First-principles data

r2SCAN+rVV10 run on Cs3La3UTe8 (R-3m) finished: mean atomic volume = 45 Å^3/atom
r²SCAN run on trigonal MgBa₂F₆(112̄1) surface (P3̄m1) finished: γ_surf = 0.6 J m-2
r2SCAN+rVV10 with HSE06 band edges run on epsilon-molybdenum trioxide, O-site S, site 2e at 0.6 0.25 0.18 finished: N_unpaired (q = +4) = 0.00, N_unpaired (q = +3) = 1, N_unpaired (q = +2) = 0.00, N_unpaired (q = 0) = 0.00, N_unpaired (q = -1) = 1
r²SCAN run on hexagonal Y₄GeN₃(213̄0) surface (P6₃/mmc), terminated by Ge (out of Y₂GeN₂) over 2 Y (out of Y₄N₂), 2 N (out of Y₂GeN₂), Y₂Ge (out of Y₂GeN₂), Y₂N₂ (out of Y₄N₂), Y₂N₂ (out of Y₂GeN₂) and Y₂GeN₂ finished: mean in-plane tensile surface stress = 0.5 N/m
vdW-DF-cx run on monoclinic ordered Zr₀.₂₅Ti₀.₇₅Se₃ (Cm), -1% uniaxial strain along [100] (remark: doubtful: the gap is so narrow that the bands may be crossed or inverted) finished: theoretical band gap = 0.1 eV
r2SCAN+rVV10 with HSE06 band edges run on Ta6O13(TeO3)2 (P63/m), W on Ta's site finished: N_unpaired (q = +1) = 0.00, N_unpaired (q = 0) = 1, N_unpaired (q = -1) = 2
r2SCAN + SOC run on monoclinic TeS₂O₈ (C2/m), n-type conduction finished: S at carrier concentration 1e+18 cm⁻³ and T = 900 K = -665 μV K⁻¹, S at carrier concentration 1e+19 cm⁻³ and T = 900 K = -467 μV K⁻¹, S at carrier concentration 1e+20 cm⁻³ and T = 900 K = -273 μV K⁻¹, S at carrier concentration 1e+21 cm⁻³ and T = 900 K = -109 μV K⁻¹
r²SCAN run on CsIO3 (Pmn21), at 300 K finished: cutoff frequency for 50% of the phonon heat transport in 100 nm grains = 40 cm⁻¹, cutoff frequency for 90% of the phonon heat transport in 100 nm grains = 93 cm⁻¹
r2SCAN+rVV10 run on hexagonal MoNbS₄ (P6̄m2) finished: E_f = -1.1 eV/atom
r2SCAN+rVV10 run on orthorhombic Bi₃IrBa (Pmn2₁), 193Ir Mössbauer spectroscopy finished: Ir Mössbauer isomer shift with respect to iridium metal = -0.67 mm/s
r²SCAN run on tetragonal MoSc₂Ge₂ (P4/mbm) finished: E_f = -0.7 eV/atom
r2SCAN+rVV10 run on orthorhombic PaI₅Br (Imm2) finished: total DOS at the Fermi energy calculated with SOC = 0.13 per eV per atom